crystal; space group; functional; result
orthorhombic YbCuZn2; Cmcm; r²SCAN; "unit cell volume 275.0 Å³; number of atoms in the cell 16"
monoclinic Ce5C6Br3; C2/m; r²SCAN; "unit cell volume 1203 Å³; number of formula units Z 4; volume per atom 21.49 Å³"
NbSn2; Fddd; LDA; "unit cell volume 1030 Å³; number of atoms in the cell 48"
tetragonal Ca2Cu2ZnO2S2; I4/mmm; SevenNet-l3i5+D3(BJ) (machine-learned potential); "unit cell volume (Z = 2) 254.2 Å³; volume per atom 14.12 Å³"
tetragonal Mn2FeNi2; I4/mmm; r²SCAN; "unit cell volume 122.6 Å³; number of atoms in the cell 10; volume per atom 12.26 Å³"
hexagonal Ni2Mo3O8; P63mc; PBEsol; unit cell volume (26 atoms) 274.3 Å³
Ca2CuAs2; P63/mmc; r²SCAN; unit cell volume (Z = 2) 227.5 Å³
cubic BaPbMo2O6; Fm-3m; PBEsol; "unit cell volume 508.8 Å³; number of atoms in the cell 40"